Computed values

At the rev-vdW-DF2 level, Ta2Te3 (C2/m) shows a calculated band gap of a free layer of 0.00 eV. According to r2SCAN+rVV10, LiMg3S2Br3 (#156) has a calculated band gap of a free layer of 2.45 eV. At the vdW-DF-cx level, the tin selenide SnSe (#156) shows a calculated band gap of a free layer of 2.25 eV.